Simulation summary

With r2SCAN, we obtain for BaAl4S7 in Pmn2_1 (temp. 600 K) a κph ∥ a of 0.57 W/(m·K), a lattice thermal conductivity κl in the b direction of 0.74 W/(m·K) and a κL along c of 0.93 W/(m·K).